Computed values

| formula | symmetry | method | result |
|---|---|---|---|
| Hf₅K₄O₁₂ | P3̄m1 | r2SCAN | cell volume V (21 atoms) 300.7 Å³ |
| PtTi₅ | C2/m | PET-OMat-S (machine-learned potential) | cell volume V 199.0 Å³; number of formula units Z 2; volume per atom 16.58 Å³ |
| CoPdFe | P-3m1 | MACE-MPA-0 (machine-learned potential) | cell volume V (Z = 2) 78.21 Å³ |
| B₂Te₅ | I4/m | AM05 | cell volume V 367.5 Å³; number of formula units Z 2 |
| PdPtAgZn | I4/mmm | PET-OMAD-S (machine-learned potential) | cell volume V (Z = 4) 235.3 Å³; volume per atom 14.71 Å³ |
| Ni5Hg2GaC2 | P4/mbm | PBE | cell volume V (20 atoms) 245.2 Å³; volume per atom 12.26 Å³ |
| Cu2GeSe3 | Cc | PBE | cell volume V 536.2 Å³; number of formula units Z 4 |
| B1 ScS | - | LDA | cell volume V (8 atoms) 132.1 Å³; volume per atom 16.52 Å³ |
| Al₂ZnPtY | I4mm | HSE06 | cell volume V (Z = 2) 186.9 Å³ |
| PtTeS₄ | P1̄ | r²SCAN+rVV10 | cell volume V (Z = 1) 130.8 Å³ |
| hexagonal ZnS | - | PBEsol | cell volume V (Z = 2) 76.98 Å³ |
| Mg₆TlLiO₈ | Fm3̄m | r2SCAN | cell volume V (64 atoms) 631.7 Å³; volume per atom 9.870 Å³ |